{"formula": "solongoite (Ca2[B3O4(OH)4]Cl)", "xc": "r2SCAN", "energy above the convex hull [meV/atom]": 0.0, "crystal binding energy relative to isolated atoms [eV per atom]": 5.43, "density ρ [g/cm^3]": 2.58}
{"formula": "BaLaNiRuO6", "sg": "I-4", "xc": "r2SCAN+U", "energy above the convex hull [meV/atom]": 27, "density ρ [g/cm^3]": 7.02}
{"formula": "C7H5BrO2", "sg": "P21/c", "xc": "r2SCAN+rVV10", "energy above the convex hull [meV/atom]": 215, "crystal binding energy relative to isolated atoms [eV per atom]": 5.14, "density ρ [g/cm^3]": 1.98}
{"formula": "BaSnS2", "sg": "P21/c", "measured": "density 4.65 g/cm³ (monoclinic, calculated from X-ray cell)", "xc": "r2SCAN+rVV10", "energy above the convex hull [meV/atom]": 0.0, "crystal binding energy relative to isolated atoms [eV per atom]": 4.49, "density ρ [g/cm^3]": 4.62, "ΔEf with SOC [eV per atom]": -1.527}
{"formula": "CH3N5", "sg": "P212121", "xc": "r2SCAN+rVV10", "energy above the convex hull [meV/atom]": 214, "crystal binding energy relative to isolated atoms [eV per atom]": 4.28, "density ρ [g/cm^3]": 1.80}
{"formula": "KZnAsTe3", "sg": "P21/m", "xc": "r2SCAN+rVV10", "energy above the convex hull [meV/atom]": 30, "crystal binding energy relative to isolated atoms [eV per atom]": 2.70, "density ρ [g/cm^3]": 4.91, "ΔEf with SOC [eV per atom]": -0.501}
{"formula": "Tl3Cu2PdF9", "sg": "C2", "xc": "r2SCAN+U", "energy above the convex hull [meV/atom]": 13, "density ρ [g/cm^3]": 7.67, "ΔEf with SOC [eV per atom]": -1.803}
{"formula": "KPrCr2O8", "sg": "P-3m1", "xc": "r2SCAN", "remark": "4f levels left out", "energy above the convex hull [meV/atom]": 22, "density ρ [g/cm^3]": 3.07}